First-principles data

| Compound | Space group | Method | Remark | Result |
|---|---|---|---|---|
| SrTa2N4 | Cmcm, orthorhombic | r²SCAN | - | magnetic moment per formula unit 0.00 μB |
| Ag2MnPbS4 | I-42m, tetragonal | GGA-PBEsol | another spin order may be lower | net moment 3.00 μB/formula unit |
| BaAg4TeSe2 | P4/mmm | r2SCAN+rVV10 | - | total spin moment per formula unit 0.00 μB |
| Rh3Cu | R-3m, rhombohedral | r²SCAN | - | magnetic moment 0.00 μB per formula unit |
| Mg2CdZn2Se5 | Cmc2_1, orthorhombic | r2SCAN+rVV10 | - | net magnetic moment 0.00 μB/formula unit |
| Lu2Cu2O5 | Pna21 | HSE06 | the magnetic order is undecided | total magnetic moment 0.00 μB per formula unit |
| KLaF4 | R-3m | vdW-DF3-opt2 | - | total spin moment 0.00 μB/formula unit |
| Hf2PS2 | P-3m1, trigonal | r2SCAN+rVV10 | - | net moment per formula unit 0.00 μB |
| TiRuO4 | Cmmm | revPBE | other calculations of this phase find no net moment | net magnetic moment 1.23 μB per formula unit |
| LiFeTiO4 | C2, monoclinic | GGA-PBE | - | total spin moment 0.00 μB per formula unit |
| AcPdAu | P6_3/mmc, hexagonal | r²SCAN | - | magnetic moment per formula unit 0.00 μB |
| VOF | Ama2 | r2SCAN+rVV10 | - | M_tot 2.00 μB per formula unit |